Task: estimate the r2SCAN+rVV10 with HSE06 band edges result for I41/a CaWO4(001) on P-3m1 BaMg2P2(0001).
Answer: hole barrier from CaWO4 into BaMg2P2 -4.04 eV and electron barrier from BaMg2P2 into CaWO4 -0.211 eV

Q: What does r2SCAN+rVV10 with HSE06 band edges give for hexagonal CdS(11-20)/orthorhombic GeS(100)?
A: The hole barrier from CdS into GeS is -1.08 eV and the electron barrier from GeS into CdS is -0.57 eV.

Q: What does r2SCAN+rVV10 with HSE06 band edges give for matlockite-type CaHBr(001)/B1 CdO(100)?
A: The hole barrier from CaHBr into CdO is -1.93 eV and the electron barrier from CdO into CaHBr is 2.35 eV.

Q: What does r2SCAN+rVV10 with HSE06 band edges give for cubic FeSi(110)/orthorhombic Sb2S3(100)?
A: The hole barrier from FeSi into Sb2S3 is 0.50 eV and the electron barrier from Sb2S3 into FeSi is 0.17 eV.

Q: What does r2SCAN+rVV10 with HSE06 band edges give for F-43m ZnSe(110) on P42/mnm CoF2(100)?
A: The hole barrier from ZnSe into CoF2 is 1.64 eV and the electron barrier from CoF2 into ZnSe is -0.984 eV.

Q: What does r2SCAN+rVV10 give for tetragonal AlGaAs2(100) [zincblende (110)]/cubic GaAs(110) (remark: not checked against measurements)?
A: The hole barrier from AlGaAs2 into GaAs is -0.24 eV and the electron barrier from GaAs into AlGaAs2 is 0.21 eV.
In experiments on the interface of GaAs with Ga0.5Al0.5As, the valence band offset is 210 meV (GaAs's edge is the higher, deduced from modulation-doped p-channel heterojunction).

Task: estimate the r2SCAN+rVV10 with HSE06 band edges result for cubic MgSe2(100)/tetragonal InGaSb2(001) [zincblende (100)].
Answer: hole barrier from MgSe2 into InGaSb2 -1.44 eV and electron barrier from InGaSb2 into MgSe2 1.11 eV

Q: What does r2SCAN+rVV10 with HSE06 band edges give for P-3m1 MgBr2(0001) on R-3m Sr2NI(10-14), fit 2?
A: The hole barrier from MgBr2 into Sr2NI is -4.08 eV and the electron barrier from Sr2NI into MgBr2 is -1.42 eV.

Q: What does r2SCAN+rVV10 with HSE06 band edges give for hexagonal CaAgP(0001)/hexagonal InN(0001)A?
A: The hole barrier from CaAgP into InN is 1.38 eV and the electron barrier from InN into CaAgP is 0.83 eV.

Task: estimate the r2SCAN+rVV10 with HSE06 band edges result for cubic antiperovskite Sr3BiN(110)/orthorhombic CaTiO3(100).
Answer: hole barrier from Sr3BiN into CaTiO3 3.80 eV and electron barrier from CaTiO3 into Sr3BiN 0.59 eV

Task: estimate the r2SCAN+rVV10 with HSE06 band edges result for cubic CsF(110)/cubic La2Hf2O7(110).
Answer: hole barrier from CsF into La2Hf2O7 -1.49 eV and electron barrier from La2Hf2O7 into CsF -0.05 eV

Q: What does r2SCAN+rVV10 with HSE06 band edges give for cubic GaN(110)/orthorhombic In4Te3(010)?
A: The hole barrier from GaN into In4Te3 is -1.54 eV and the electron barrier from In4Te3 into GaN is 1.00 eV.

Task: estimate the r2SCAN+rVV10 with HSE06 band edges result for Pnma LaInO3(001) on Pn-3m Cu2O(110).
Answer: hole barrier from LaInO3 into Cu2O -2.20 eV and electron barrier from Cu2O into LaInO3 0.201 eV

Q: What does r2SCAN+rVV10 give for cubic AlP(111)A/cubic GaP(111)B, coincidence cell 3 (remark: not checked against measurements)?
A: The hole barrier from AlP into GaP is -0.60 eV and the electron barrier from GaP into AlP is -0.49 eV.
When the interface of AlP with GaP (zincblende) is measured, the valence band offset is 0.55 eV (GaP's edge is the higher).

Task: estimate the r2SCAN+rVV10 result for cubic Ge(110)/tetragonal AlInP2(100) [zincblende (110)], coincidence cell 3 (remark: this method missed its lab check).
Answer: hole barrier from Ge into AlInP2 1.16 eV and electron barrier from AlInP2 into Ge -0.27 eV

Q: What does r2SCAN+rVV10 with HSE06 band edges give for Pnnm InS(100) on Pnma Sr2Ge(001)?
A: The hole barrier from InS into Sr2Ge is -1.56 eV and the electron barrier from Sr2Ge into InS is -0.45 eV.